tetragonal Ca$_{2}$Au$_{5}$Si$_{2}$ in P4/mmm; r²SCAN; Bader volume averaged over Ca sites 12.8 Å³; Bader volume averaged over Au sites 23.7 Å³; Bader volume averaged over Si sites 15.0 Å³
C6H9ClINO in P21/c; r2SCAN+rVV10; Bader volume averaged over C sites 10.5 Å³; Bader volume averaged over H sites 4.3 Å³; Bader volume averaged over O sites 20.2 Å³; Bader volume averaged over N sites 13.1 Å³; Bader volume averaged over I sites 44.6 Å³; Bader volume averaged over Cl sites 33.6 Å³
monoclinic RbAcSnS$_{3}$ in P2$_{1}$/m; r2SCAN+rVV10; Bader volume averaged over Rb sites 29.5 Å³; Bader volume averaged over Ac sites 25.4 Å³; Bader volume averaged over Sn sites 25.3 Å³; Bader volume averaged over S sites 37.0 Å³
orthorhombic Er$_{2}$ReB$_{6}$ in Pbam; r²SCAN; Bader volume averaged over Er sites 12.8 Å³; Bader volume averaged over Re sites 15.2 Å³; Bader volume averaged over B sites 9.0 Å³
orthorhombic ordered Zr$_{0.5}$Ti$_{0.5}$O$_{2}$ in P2$_{1}$2$_{1}$2; r²SCAN; Bader volume averaged over Zr sites 10.0 Å³; Bader volume averaged over Ti sites 7.1 Å³; Bader volume averaged over O sites 12.8 Å³
monoclinic Rb$_{6}$I$_{5}$ in C2/m; r2SCAN+rVV10; Bader volume averaged over Rb sites 34.5 Å³; Bader volume averaged over I sites 66.2 Å³
EuSb₂F₁₂ in C2, #5; r2SCAN+rVV10; Bader volume averaged over Eu sites 18.9 Å³; Bader volume averaged over Sb sites 8.5 Å³; Bader volume averaged over F sites 15.5 Å³
monoclinic Sc$_{8}$Cu$_{2}$Zn in C2/m; r²SCAN; Bader volume averaged over Sc sites 18.2 Å³; Bader volume averaged over Cu sites 25.2 Å³; Bader volume averaged over Zn sites 30.9 Å³
tetragonal LaNi$_{2}$P$_{2}$ in I4/mmm; r²SCAN; Bader volume averaged over La sites 20.5 Å³; Bader volume averaged over Ni sites 11.6 Å³; Bader volume averaged over P sites 18.2 Å³
monoclinic BaCa$_{2}$Zn$_{2}$ in P2$_{1}$/m; r²SCAN; Bader volume averaged over Ba sites 35.4 Å³; Bader volume averaged over Ca sites 19.8 Å³; Bader volume averaged over Zn sites 46.6 Å³
lead thiocyanate in C2/c, #15; r2SCAN+rVV10; Bader volume averaged over Pb sites 22.1 Å³; Bader volume averaged over C sites 10.1 Å³; Bader volume averaged over N sites 17.1 Å³; Bader volume averaged over S sites 25.8 Å³
rhombohedral UOBr in R$\bar{3}$m; r2SCAN+rVV10; Bader volume averaged over U sites 20.1 Å³; Bader volume averaged over O sites 12.8 Å³; Bader volume averaged over Br sites 34.2 Å³
monoclinic C$_{7}$H$_{4}$O$_{2}$SZn in C2/c; r2SCAN+rVV10; Bader volume averaged over Zn sites 11.3 Å³; Bader volume averaged over H sites 7.2 Å³; Bader volume averaged over C sites 10.5 Å³; Bader volume averaged over O sites 14.6 Å³; Bader volume averaged over S sites 25.1 Å³
rhombohedral Fr$_{2}$HCl in R$\bar{3}$m; r2SCAN+rVV10; Bader volume averaged over Fr sites 46.1 Å³; Bader volume averaged over H sites 20.6 Å³; Bader volume averaged over Cl sites 38.7 Å³
CaAg4Ge2 in Cmmm; r²SCAN; Bader volume averaged over Ca sites 14.6 Å³; Bader volume averaged over Ag sites 19.5 Å³; Bader volume averaged over Ge sites 22.0 Å³
monoclinic Rb$_{3}$U$_{2}$Ge$_{2}$O$_{11}$ in P2$_{1}$/c; r2SCAN+U; Bader volume averaged over Rb sites 27.6 Å³; Bader volume averaged over U sites 15.2 Å³; Bader volume averaged over Ge sites 8.0 Å³; Bader volume averaged over O sites 17.5 Å³
AgGa2 in P4/mmm; r²SCAN; Bader volume averaged over Ag sites 17.8 Å³; Bader volume averaged over Ga sites 18.0 Å³
rhombohedral ScIrF$_{6}$ in R$\bar{3}$; r²SCAN; Bader volume averaged over Sc sites 8.2 Å³; Bader volume averaged over Ir sites 13.8 Å³; Bader volume averaged over F sites 14.3 Å³
Nb2Mn4Zn3C3 in C2/c; r²SCAN; Bader volume averaged over Nb sites 14.3 Å³; Bader volume averaged over Mn sites 10.2 Å³; Bader volume averaged over Zn sites 15.1 Å³; Bader volume averaged over C sites 10.0 Å³
tetragonal CaRh$_{4}$Zn$_{8}$ in I4/mmm; r²SCAN; Bader volume averaged over Ca sites 12.9 Å³; Bader volume averaged over Rh sites 18.8 Å³; Bader volume averaged over Zn sites 14.1 Å³
tetragonal Tl$_{2}$MnSnSe$_{4}$ in I$\bar{4}$2m; r2SCAN+rVV10; Bader volume averaged over Tl sites 27.5 Å³; Bader volume averaged over Mn sites 14.9 Å³; Bader volume averaged over Sn sites 19.8 Å³; Bader volume averaged over Se sites 32.0 Å³
Y3GaC in Pm-3m; r²SCAN; Bader volume averaged over Y sites 17.3 Å³; Bader volume averaged over Ga sites 43.2 Å³; Bader volume averaged over C sites 19.2 Å³
Cu3Sc4Te8 in Imm2; r2SCAN+rVV10; Bader volume averaged over Cu sites 16.0 Å³; Bader volume averaged over Sc sites 11.7 Å³; Bader volume averaged over Te sites 38.8 Å³
cubic MgPdAgIn in F$\bar{4}$3m; r²SCAN; Bader volume averaged over Mg sites 5.9 Å³; Bader volume averaged over Pd sites 23.6 Å³; Bader volume averaged over Ag sites 21.7 Å³; Bader volume averaged over In sites 19.1 Å³